First-principles data

Within r²SCAN, Sr2ZrTaO6 (C2/m) is found to have a 4d-projected local density of states at the Fermi level per eV per strontium atom of 0.060, a 4d-projected local density of states at the Fermi level per eV per zirconium atom of 0.80, a 5d-projected local density of states at the Fermi level per eV per tantalum atom of 1.08 and a 2p-projected local density of states at the Fermi level per eV per oxygen atom of 0.030. lanthanum iridium gallium germanide (LaIr2GaGe) (P4/nmm) was studied in r²SCAN, where its 4p-projected local density of states at the Fermi level per eV per germanium atom equals 0.25. Within r²SCAN, intermetallic La2CuZn3Al4 (P-4m2) is found to have a 5d-projected local density of states at the Fermi level per eV per lanthanum atom of 0.73, a 4f-projected local density of states at the Fermi level per eV per lanthanum atom of 0.070, a 3d-projected local density of states at the Fermi level per eV per copper atom of 0.11, a 3d-projected local density of states at the Fermi level per eV per zinc atom of 0.013 and a 3p-projected local density of states at the Fermi level per eV per aluminum atom of 0.31. Within r²SCAN, LaCuGa (Pnma) is found to have a 5d-projected local density of states at the Fermi level per eV per lanthanum atom of 0.69, a 4f-projected local density of states at the Fermi level per eV per lanthanum atom of 0.10, a 3d-projected local density of states at the Fermi level per eV per copper atom of 0.12, a 4s-projected local density of states at the Fermi level per eV per gallium atom of 0.025 and a 4p-projected local density of states at the Fermi level per eV per gallium atom of 0.69. yttrium platinum antimonide (YPt8Sb2) (C2/m) was studied in r²SCAN, where its 4d-projected local density of states at the Fermi level per eV per yttrium atom equals 0.19, its 5d-projected local density of states at the Fermi level per eV per platinum atom equals 0.47, its 5s-projected local density of states at the Fermi level per eV per antimony atom equals 0.063 and its 5p-projected local density of states at the Fermi level per eV per antimony atom equals 0.28. titanium iridium germanide (TiIrGe) (P-62c) was studied in r²SCAN, where its 3d-projected local density of states at the Fermi level per eV per titanium atom equals 0.72, its 5d-projected local density of states at the Fermi level per eV per iridium atom equals 0.25, its 4s-projected local density of states at the Fermi level per eV per germanium atom equals 0.014 and its 4p-projected local density of states at the Fermi level per eV per germanium atom equals 0.15. Sc6TeSe3S2 (C2/m) was studied in r²SCAN, where its 3d-projected local density of states at the Fermi level per eV per scandium atom equals 1.00, its 5s-projected local density of states at the Fermi level per eV per tellurium atom equals 0.006, its 5p-projected local density of states at the Fermi level per eV per tellurium atom equals 0.056, its 4p-projected local density of states at the Fermi level per eV per selenium atom equals 0.073 and its 3p-projected local density of states at the Fermi level per eV per sulfur atom equals 0.054. Within r²SCAN, bismuth fluoride (BiF4) (I41/amd) is found to have a 6s-projected local density of states at the Fermi level per eV per bismuth atom of 0.19, a 6p-projected local density of states at the Fermi level per eV per bismuth atom of 0.007 and a 2p-projected local density of states at the Fermi level per eV per fluorine atom of 0.094. Within r²SCAN+rVV10, calcium lanthanum nitride (CaLa2N) (P-3m1) is found to have a 3d-projected local density of states at the Fermi level per eV per calcium atom of 0.31, a 5d-projected local density of states at the Fermi level per eV per lanthanum atom of 0.45, a 4f-projected local density of states at the Fermi level per eV per lanthanum atom of 0.058 and a 2p-projected local density of states at the Fermi level per eV per nitrogen atom of 0.055. Within r²SCAN, cobalt ruthenium selenide (CoRuSe4) (P21/c) is found to have a 3d-projected local density of states at the Fermi level per eV per cobalt atom of 0.49, a 4d-projected local density of states at the Fermi level per eV per ruthenium atom of 0.29 and a 4p-projected local density of states at the Fermi level per eV per selenium atom of 0.16. Within r²SCAN, Y2AgSe (Cmcm) is found to have a 4d-projected local density of states at the Fermi level per eV per yttrium atom of 0.75, a 4d-projected local density of states at the Fermi level per eV per silver atom of 0.051 and a 4p-projected local density of states at the Fermi level per eV per selenium atom of 0.065. vanadium molybdenum phosphide (VMoP) (Pnma) was studied in r²SCAN, where its 3d-projected local density of states at the Fermi level per eV per vanadium atom equals 1.20, its 4d-projected local density of states at the Fermi level per eV per molybdenum atom equals 0.99 and its 3p-projected local density of states at the Fermi level per eV per phosphorus atom equals 0.12. intermetallic Sc4Ni2Cu3 (P-3m1) was studied in r²SCAN, where its 3d-projected local density of states at the Fermi level per eV per scandium atom equals 0.74, its 3d-projected local density of states at the Fermi level per eV per nickel atom equals 0.35 and its 3d-projected local density of states at the Fermi level per eV per copper atom equals 0.087. intermetallic LaScMg2Ag4 (R-3m) was studied in r²SCAN, where its 5d-projected local density of states at the Fermi level per eV per lanthanum atom equals 1.73, its 4f-projected local density of states at the Fermi level per eV per lanthanum atom equals 0.12, its 3d-projected local density of states at the Fermi level per eV per scandium atom equals 1.71 and its 4d-projected local density of states at the Fermi level per eV per silver atom equals 0.054. intermetallic Zr2V3Fe (R-3m) was studied in r²SCAN, where its 4d-projected local density of states at the Fermi level per eV per zirconium atom equals 0.52, its 3d-projected local density of states at the Fermi level per eV per vanadium atom equals 0.91 and its 3d-projected local density of states at the Fermi level per eV per iron atom equals 0.33. intermetallic ScAg2In (Fm-3m) was studied in r²SCAN, where its 3d-projected local density of states at the Fermi level per eV per scandium atom equals 0.90, its 4d-projected local density of states at the Fermi level per eV per silver atom equals 0.047, its 5s-projected local density of states at the Fermi level per eV per indium atom equals 0.020 and its 5p-projected local density of states at the Fermi level per eV per indium atom equals 0.29.